Task: estimate the PET-OMat-S (machine-learned potential) result for hexagonal gallium(III) phosphide.
Answer: cell volume V 83.62 Å³, number of formula units Z 2 and volume per atom 20.91 Å³

Q: What does r2SCAN+rVV10 give for Cu2WBr6 (space group R-3, rhombohedral)?
A: The cell volume V (hexagonal axes) is 682.6 Å³ and the number of formula units Z is 3.

Q: What does PET-OMat-S (machine-learned potential) give for Ga4P2NSb (space group Cm, monoclinic)?
A: The cell volume V (16 atoms) is 327.7 Å³.

Q: What does SG4 give for Zn4O3Te (space group I-42m, tetragonal)?
A: The cell volume V is 235.8 Å³ and the number of atoms in the cell is 16.

Q: What does MACE-MPA-0 (machine-learned potential) give for FeNiB2 (space group P2_1/m, monoclinic)?
A: The cell volume V (8 atoms) is 63.12 Å³.

Q: What does MS1 give for NbRh3 (space group Pm-3m)?
A: The cell volume V is 57.35 Å³ and the number of formula units Z is 1.

Task: estimate the r²SCAN result for face-centered cubic gold.
Answer: cell volume V 70.25 Å³ and number of atoms in the cell 4

Q: What does r²SCAN give for ZnSnSiO5 (space group Pnnm, orthorhombic)?
A: The cell volume V (Z = 4) is 414.4 Å³.

Task: estimate the r²SCAN result for Hf2TaNb3C4 (space group C2, monoclinic).
Answer: cell volume V 276.7 Å³ and number of formula units Z 2

Task: estimate the r²SCAN result for Ba2ZrPoO6 (space group Fm-3m).
Answer: cell volume V (Z = 4) 640.8 Å³

Q: What does r²SCAN give for LiIr2Ge2 (space group I4/mmm, tetragonal)?
A: The cell volume V is 170.4 Å³, the number of formula units Z is 2 and the volume per atom is 17.04 Å³.

Task: estimate the optB88-vdW result for tin (Sn) (space group Cmcm, orthorhombic).
Answer: cell volume V (8 atoms) 291.7 Å³

Q: What does PBE+D3(BJ) give for 1T-hafnium diselenide?
A: The cell volume V is 72.66 Å³ and the number of formula units Z is 1.

Q: What does AM05 give for Zr2InN (space group R3m, rhombohedral)?
A: The cell volume V (hexagonal axes) is 205.5 Å³, the number of formula units Z is 3 and the volume per atom is 17.13 Å³.

Q: What does GGA-PBE give for ZrCuP (space group P-62m, hexagonal)?
A: The cell volume V (9 atoms) is 136.6 Å³.

Q: What does GGA-PBE give for TaW (space group Cmmm, orthorhombic)?
A: The cell volume V is 68.17 Å³ and the number of atoms in the cell is 4.